DFT results

Within r2SCAN, Co3ZnN (Pm-3m) is found to have an elongation of the equilibrium crystal habit of 1, a flatness of the Wulff construction of 1, a fraction of the Wulff shape covered by the predominant {hkl} family of 43 %, a weighted surface energy of the Wulff shape of 1.877 J m-2, an E_form (5 nm NP) of 0.101 eV per atom and an ECS sphericity of 0.96. Hf₁₁N₁₂ (No. 2) was studied in r2SCAN, where its elongation of the equilibrium crystal habit equals 1.03, its flatness of the Wulff construction equals 1.107, its fraction of the Wulff shape covered by the predominant {hkl} family equals 36 %, its weighted surface energy of the Wulff shape equals 1.61 J m-2, its E_form (5 nm NP) equals -1.735 eV per atom and its ECS sphericity equals 0.82.